DFT results

Q: What does r²SCAN give for a defect pair of a N-site vacancy and a Ge substitutional on Al in w-aluminium nitride?
A: The binding energy (positive if they attract) (Ge_Al(+1) + v_N(+2) → Ge_Al–v_N(+3)) is -0.84 eV, the binding energy (positive if they attract) (Ge_Al(+1) + v_N(+1) → Ge_Al–v_N(+2)) is 0.09 eV, the binding energy (positive if they attract) (Ge_Al(+1) + v_N(0) → Ge_Al–v_N(+1)) is 1.34 eV, the binding energy (positive if they attract) (Ge_Al(+1) + v_N(-1) → Ge_Al–v_N(0)) is 2.73 eV and the binding energy (positive if they attract) (Ge_Al(-1) + v_N(-1) → Ge_Al–v_N(-2)) is 2.84 eV.

Task: estimate the r²SCAN result for a P-vacancy complex in carbon (C) (Fd-3m, No. 227).
Answer: binding energy (positive if they attract) (P_C(+1) + v_C(0) → P_C–v_C(+1)) 3.88 eV, binding energy (positive if they attract) (P_C(+1) + v_C(-1) → P_C–v_C(0)) 5.74 eV and binding energy (positive if they attract) (P_C(+1) + v_C(-2) → P_C–v_C(-1)) 9.29 eV